First-principles data

1. BeP₂ (space group P4₁2₁2, tetragonal): r²SCAN average longitudinal optical (LO) phonon energy 67 meV
2. CdHgSe2 (space group Cm): LDA (remark: doubtful: it includes the strain energy of another functional's geometry) mixing energy relative to CdSe and HgSe in the P63mc structure 2.930 meV atom⁻¹
3. Ca₃Ga₃Al (space group C2/m, monoclinic): r²SCAN width of the energy range where the principal components of Re ε differ in sign 0.00 eV, average imaginary part of the interband relative permittivity (800–2500 nm) 27
4. PrCoGe₃ (space group I4mm, tetragonal): r²SCAN CIE 1976 lightness 81, CIELAB a* -1, b* 5, CIELAB chroma 5
5. HfRh (space group Pm-3m): r²SCAN (remark: metallic, and in good metals electrons carry most of the heat) ratio of bulk modulus to shear modulus 9.39, speed of longitudinal sound waves 4.00 km/s, transverse acoustic velocity 1.22 km/s, average sound velocity 1.39 km/s, Debye temperature θ_D 160 K, minimal lattice thermal conductivity (k_min) 0.54 W/m·K; vs measured: HfRh (phase not stated): Debye temperature 270 K (calorimetric, annealed 3 h at 1600 °C, low-temperature specific heat)
6. Sc₃SiN (space group Pm3̄m, cubic): r²SCAN ε_2 at 0.5 eV excluding the intraband (Drude) term 0.69, ε_2 at 0.75 eV excluding the intraband (Drude) term 1.5, ε_2 at 1 eV excluding the intraband (Drude) term 16, ε_2 at 1.25 eV excluding the intraband (Drude) term 33, ε_2 at 1.5 eV excluding the intraband (Drude) term 24, ε_2 at 2 eV excluding the intraband (Drude) term 7.4
7. Al₀.₇₁Ca₀.₂₉OxNy glass (N/(N+O) = 0.35): r2SCAN+rVV10 (remark: a learned potential made the glass) dens. 2.982 g/cm3, tensile modulus 124.008 GPa, avg. CN of cations 4.560, average distance between bonded atoms 2.044 Å, formation energy per atom -2.537 eV per atom
8. TaN-terminated Ta₂N (1̄21̄1)/RuAl (110) interface: r2SCAN+rVV10 (remark: this method failed its lab check) work of separation (WoS) 4.37 J/m², work of adhesion (limited to the metal's work of cohesion) 4.37 J/m², wetting angle 52 °
9. Ca₂InS₄ (space group P1̄, triclinic): r²SCAN ratio of bulk modulus to shear modulus 1.69, speed of longitudinal sound waves 4.62 km/s, transverse acoustic velocity 2.66 km/s, average sound velocity 2.95 km/s, Debye temperature θ_D 306 K, minimal lattice thermal conductivity (k_min) 0.67 W/m·K
10. MgCdSe2 (space group R3m), In on Cd's site, in the growth that favours it most: r2SCAN+rVV10 with HSE06 band edges (remark: further charges may be stable) formation energy ΔE_f with the Fermi level at the center of the bandgap -0.27 eV
11. In₄P₆N₁₂S (space group Cm, monoclinic): r²SCAN second-order elastic constant C44 23.2 GPa, second-order elastic constant C55 94.0 GPa, second-order elastic constant C66 68.8 GPa, second-order elastic constant C15 -9.7 GPa, second-order elastic constant C25 -3.3 GPa, second-order elastic constant C35 -7.8 GPa
12. KNaBeF4 (space group P21/m): HSE computed band gap 9.39 eV
13. Y₂Pt₂Au (space group P4/mbm, tetragonal): r²SCAN plasma frequency 4.09 eV, RMS Fermi velocity 4.88 ×10⁵ m/s, resistivity–mean free path product (ρλ) 16.3 ×10⁻¹⁶ Ω m², minimum unscreened plasma frequency 4.02 eV, maximum plasma frequency 4.22 eV, ρλ product along the best axis 14.6 ×10⁻¹⁶ Ω m²
14. SnSe (100) [Pnma] with a KCl (110) overlayer: r2SCAN+rVV10 work of interfacial separation 0.267 J/m², shortest nearest-neighbour distance across the interface 3.31 Å, potential step due to the interface dipole -0.251 eV
15. MgCd₂Zn₃Te₆ (space group P3m1, trigonal): LDA formation enthalpy -0.44 eV per atom
16. NaMgHg2F8 (space group C2/m): r²SCAN density of states at the Fermi level with spin-orbit coupling 0.31 per eV per atom
17. Sb₂S₃ (space group P2₁/c, monoclinic): r2SCAN+rVV10 mean Bader basin volume V_Bader of Sb 23.0 Å^3, mean Bader basin volume V_Bader of S 28.1 Å^3
18. SrMg₂CrH₈ (space group P3̄m1, trigonal): r²SCAN formation enthalpy -0.30 eV per atom
19. BaWO₄ (101)/HfO₂ (010) [Pbca]: r2SCAN+rVV10 with HSE06 band edges barrier height for holes going from the film to the substrate -0.92 eV, barrier height for electrons going from the substrate to the film -0.71 eV
20. Ag₂HgIBr₃ (space group Cm, monoclinic): r2SCAN+rVV10 mean Bader basin volume V_Bader of Ag 20.0 Å^3, mean Bader basin volume V_Bader of Hg 22.9 Å^3, mean Bader basin volume V_Bader of I 38.8 Å^3, mean Bader basin volume V_Bader of Br 31.8 Å^3
21. Ca₃Cu (space group Cmcm, orthorhombic): r2SCAN+rVV10 energy above the hull (EAH) 30 meV atom⁻¹, crystal binding energy relative to isolated atoms 2.71 eV per atom, crystallographic density D_x 2.37 g/cm3
22. Sr₂BiGaTe₅ (space group Cmc2₁, orthorhombic): r2SCAN+rVV10 energy spacing of the two uppermost valence bands 0.21 eV
23. CdIn₂Cl₄ (space group Pbam, orthorhombic): HSE computed band gap 2.20 eV
24. GdMn₆Ge₆ (space group P6/mmm, hexagonal), (112̄2) surface: r²SCAN workfunction 3.99 eV
25. Tl₃In(AsO₄)₂ (space group C2/m, monoclinic): HSE computed band gap 3.69 eV
26. BaWN₃ (space group P2₁/c, monoclinic): r2SCAN shifted to the HSE06 gap index of refraction at 589 nm for light polarized 5° from the c-axis 2.63, n_b(589 nm) 2.99, refractive index (589 nm, nearly ⊥ bc plane) 3.81
27. LaAgZnAs2 (space group P3m1): r²SCAN (remark: without LO-TO splitting) highest phonon wavenumber at q = 0 (without LO–TO splitting) 187 cm-1
28. CdAlSbTe (space group R3m, rhombohedral): strained cells' stresses (r2SCAN+rVV10) longitudinal modulus used as AMSET input 79 GPa
29. MgF₂ (110)/Ca₃PN (110): r2SCAN+rVV10 with HSE06 band edges barrier height for holes going from the film to the substrate -7.26 eV, barrier height for electrons going from the substrate to the film 0.76 eV
30. Sc₃MgCo (space group P2₁/m, monoclinic): r²SCAN average Sc Bader charge 0.97 e, average Mg Bader charge -0.96 e, average Co Bader charge -1.94 e
31. CuBiTe (space group Pmn21): r²SCAN lowest optical-branch frequency at the BZ center (negative for an imaginary mode) 46.06 cm-1
32. C₁₅H₁₅NO (space group P2₁, monoclinic): r2SCAN+rVV10 electron density-of-states effective mass 4.2 m₀, N_C (300 K) 2.1e+20 cm^-3, energy difference between the first and second conduction bands 0.00 eV, effective hole mass 13 m₀, DOS effective mass m*_DOS (holes) 12 m₀, N_v at room temperature 1e+21 cm^-3